Calculated properties

Formula & Space group & Method & Result \\
\hline
hafnium tungsten silicide HfWSi & P3m1 & PBE & volume of the unit cell (3 atoms) 54.05 Å³ \\
Br2F2KV & P4/mmm & r²SCAN+U+rVV10 & unit-cell volume (6 atoms) 131.9 Å³; volume per atom 21.99 Å³ \\